Simulation summary

Y2BeAlBO7 (P21)
functional: r2SCAN
electron DOS effective mass: 0.95 m₀
CB effective density of states at 300 K: 2.3e+19 per cm³
spacing of the two lowest CBs: 0.37 eV
effective mass of holes: 5.4 m₀
hole density-of-states effective mass: 8.4 m₀
effective density of states in the valence band at 300 K: 6.1e+20 per cm³

KLuGeSe3 (P21/m)
functional: r2SCAN+rVV10
electron DOS effective mass: 1.3 m₀
CB effective density of states at 300 K: 3.8e+19 per cm³
spacing of the two lowest CBs: 0.80 eV
effective mass of holes: 0.85 m₀
hole density-of-states effective mass: 2.3 m₀
effective density of states in the valence band at 300 K: 9e+19 per cm³